Calculated properties

| compound | symmetry | system | method | remark | result | experiment |
|---|---|---|---|---|---|---|
| Al$_3$PAs$_2$ | #139 | - | DFT (PBEsol) | - | near-Fermi-level density of states (DOS, window half-width ≈ 0.2 eV) 0.381 states/eV per atom | - |
| Zr$_6$N | #162 | - | DFT (r2SCAN) | - | resistivity ρ at 300 K 92.4 μΩ·cm | - |
| AlCdNaF$_6$ | #62 | T = 300 K | DFT (r2SCAN) | - | κ$_L$ 2.1 W/m·K; lattice thermal conductivity κ$_l$ in the absence of isotopic disorder 2.1 W/m·K; lattice thermal conductivity κ$_L$ for 100 nm grains 1.7 W/m·K; lattice component of thermal diffusivity 0.75 mm²/s; volumetric heat capacity at constant volume 2.75 MJ/(m³ K); heat-capacity-weighted relative anharmonic linewidth (% of phonon frequency) 5.1 | - |
| BaNiCr₂O₈ | R3̄ | at T = 600 K | r²SCAN+U | - | Λ$_{median}$ of heat-carrying phonons 7.4 nm; median phonon group velocity (heat-carrying modes) 2.3 km/s; κ-weighted median phonon relaxation time 2.7 ps | - |
| Sn$_{12}$Cu$_4$Sr | #204 | - | DFT (r2SCAN) | - | (V$_{xx}$ − V$_{yy}$)/V$_{zz}$ at the Sn site 0.24 | - |
| Mg5Rh4Ir | P4/mmm | - | DFT (r2SCAN) | - | shear modulus of elasticity 67.9 GPa; Young's modulus 174 GPa; Poisson's ratio 0.28; mass per unit volume 8.16 g cm⁻³; incompressibility K 134 GPa; universal anisotropy index (5G_V/G$_R$ + K$_V$/K$_R$ − 6) 0.34 | - |
| C$_9$H$_{10}$HoNO$_9$ | #2 | - | r²SCAN+rVV10 | - | shear modulus of elasticity 13.3 GPa; Young's modulus 33.1 GPa; Poisson's ratio 0.24; mass per unit volume 2.51 g cm⁻³; incompressibility K 17.8 GPa; universal anisotropy index (5G_V/G$_R$ + K$_V$/K$_R$ − 6) 3.8 | - |
| HfSnPtTe6 | Cm | - | MACE-MPA-0 (machine-learned potential) | - | lowest optical-branch frequency at the BZ center (negative for an imaginary mode) 24.47 cm^-1 | - |
| Pt$_4$Rh$_3$ | #71 | uniaxial strain ε = +1.2% along [001] | DFT (r2SCAN) | - | maximum distance from Rh to its first-shell neighbors 2.835 angstrom; mean transverse strain ε$_{trans}$ -0.406 % | - |
| Mo$_3$InSe$_3$ | #176 | - | r²SCAN+SOC | The undoped crystal's own electrons and holes change the coefficient by 10 μV/K or more up to 10²⁰ per cm³ at 300 K, up to 10²⁰ at 600 K and up to 10²⁰ at 900 K, and the second set's often at heavier doping and lower temperature too. Those values, of which some even have their sign reversed, hang on the overlap, and on giving electrons and holes the same relaxation time. r2SCAN can close a real gap. HSE06 gives these bands no gap | Seebeck coefficient at zero doping and T = 300 K 11 uV/K; Seebeck coefficient at zero doping and T = 600 K 1 uV/K; Seebeck coefficient at zero doping and T = 900 K -4 uV/K | - |
| Mg2Pt3O8 | C2/m | interstitial H | r²SCAN with HSE06 band edges | - | transition level ε(+/0) measured from the VBM 2.01 eV; transition level ε(+/0) measured down from the CBM 1.03 eV; transition level ε(0/-) measured from the VBM 2.43 eV; transition level ε(0/-) measured down from the CBM 0.61 eV | - |
| BeK$_2$GeTe$_4$ | #82 | - | DFT (r2SCAN) | - | lowest optical-branch frequency at the BZ center (negative for an imaginary mode) 34.31 cm^-1; direction-averaged optical dielectric constant 6.705; orientationally averaged refractive index in the long-wavelength limit 2.589 | - |
| NiAs on O-terminated diamond(111) | - | - | DFT (r2SCAN) | - | energy per unit interface area -1.63 J/m^2 | - |
| Ag$_3$As$_{11}$ | #8 | - | DFT (PBEsol) | - | Debye characteristic temperature from elastic data 222.0 K | - |
| SnZr$_2$Sb$_3$ | #115 | - | DFT (r2SCAN) | - | average Bader volume per Zr atom 16.0 Å^3; average Bader volume per Sn atom 24.1 Å^3; average Bader volume per Sb atom 29.7 Å^3 | - |
| CsRbI$_2$O$_6$ | #6 | - | SevenNet-0 (machine-learned potential) | - | isotropic shear modulus μ (Hill approximation) 10.09 GPa; Young's modulus (Voigt–Reuss–Hill average) 25.47 GPa; Poisson's ratio (Hill) 0.262; longitudinal sound velocity v$_l$ (polycrystalline) 2.631 km/s; v$_t$ (polycrystal) 1.493 km/s; Debye characteristic temperature from elastic data 179.6 K | - |
| PtNa$_2$C$_2$ | #164 | - | DFT (r2SCAN) | - | electron Fröhlich coupling constant 0.490; e⁻ polaron binding energy 12 meV; polaron effective mass m*$_p$ (electron) 0.17 m₀; Fröhlich coupling constant α for holes 1.28; E$_{bind}$ of the hole polaron 34 meV; polaron effective mass m$_p$* (holes) 0.78 m₀ | - |
| cooperite (platinum(II) sulfide) | - | - | DFT (r2SCAN) | - | calculated energy gap 0.79 eV | band gap 0.64 eV (thermal gap) |
| Zr$_5$Ge$_3$ | #193 | - | DFT (r2SCAN) | without LO-TO splitting | maximum zone-center phonon frequency (no LO-TO splitting) 298 cm^-1 | - |
| CdPt$_2$Rb$_2$ | #166 | - | r²SCAN+rVV10 | - | CIE L* 69; CIE a* 0.00; CIE 1976 b* coordinate 14; colour coordinate C* (CIELAB) 14 | - |
| GaCuRuSc | #216 | - | DFT (r2SCAN) | - | unscreened intraband plasma energy 5.44 eV; lowest bulk plasmon energy 14.83 eV; opaque-surface solar absorptance α$_{sol}$ 42 %; luminous transmittance of a 10 nm thick film 30 %; mean interband ε″ (800–2500 nm) 30 | - |
| Mg2Pd3Zn4 | C2/m | - | DFT (r2SCAN) | - | shear modulus of elasticity 39.2 GPa; Young's modulus 105 GPa; Poisson's ratio 0.34; mass per unit volume 7.85 g cm⁻³; incompressibility K 111 GPa; universal anisotropy index (5G_V/G$_R$ + K$_V$/K$_R$ − 6) 2.9 | - |
| In$_2$IrSm | #63 | - | DFT (r2SCAN) | - | λ$_{ep}$ 0.49; share of the total EPC constant due to the three lowest-frequency phonon branches 29 %; superconducting critical temperature T$_c$ in the absence of 4f moments 0.63 K; superconducting transition temperature from an anisotropic calculation without 4f moments 0.71 K; McMillan T$_c$ neglecting 4f magnetic moments 0.73 K; T$_c$ (Allen-Dynes, no 4f moments) 0.74 K | - |
| CrCoF$_6$ | #2 | T = 600 K | r²SCAN+U | - | Λ$_{median}$ of heat-carrying phonons 7.8 nm; median phonon group velocity (heat-carrying modes) 3.4 km/s; κ-weighted median phonon relaxation time 2.2 ps | - |